- tetragonal Zr2TiAgO (No. 123): r2SCAN width of hyperbolic range 0.00 eV, mean interband ε2 from 800 to 2500 nm 36